Computed values

Task: estimate the r2SCAN result for copper platinum rhodium oxide (CuPt₂RhO₆) (space group Cmmm).
Answer: elastic tensor component C44 4.5 GPa, elastic tensor component C55 60.6 GPa and elastic tensor component C66 119 GPa

Task: estimate the PBEsol result for full-Heusler ZrNi₂Ga.
Answer: density of states within about 0.4 eV of the Fermi energy 0.721 states/eV per atom

Task: estimate the r2SCAN+rVV10 result for zirconium nitride fluoride (ZrNF) (space group R3̄m).
Answer: atomic volume 13.0 Å³/atom

Task: estimate the r2SCAN result for Mg in an interstitial position (Mgᵢ) in gadolinium tungsten oxide (Gd₂WO₆) (space group P2₁2₁2₁).
Answer: binding energy of a single interstitial Mg atom -0.45 eV, single-Mg insertion potential -0.23 V, relaxation volume of one Mg interstitial 6.2 Å3 and net spin moment change of the simulation cell after inserting one magnesium atom 0.00 μ_B

Task: estimate the r2SCAN+rVV10 result for C₁₄H₁₂Br₂N₂Pb (space group C2/c).
Answer: effective mass of holes along c* 2.5 m₀, hole mass along the b-axis 2.6 m₀ and hole effective mass along a 4.6 m₀

Q: What does r2SCAN+rVV10 with HSE06 band edges give for a substitutional Sn impurity at the Bi site (SnBi) in bismuth oxyiodate (BiO(IO₃)) (space group Pca2₁) (in equilibrium with the phases into which the crystal would decompose) (remark: further charges may be stable)?
A: The formation energy for E_F in the middle of the band gap is 2.63 eV.

Task: estimate the LDA result for Ni3InSn2 (space group P6/mmm) (remark: doubtful: it includes the strain energy of another functional's geometry).
Answer: enthalpy of formation -0.31 eV per atom

Task: estimate the PBEsol result for lithium silver oxide (LiAgO₂) (space group Pmna) (on the lattice of PdAgO2).
Answer: average nearest-neighbour interatomic distance 2.047 angstrom and Li-site bond length averaged over the 4 nearest neighbours 2.116 angstrom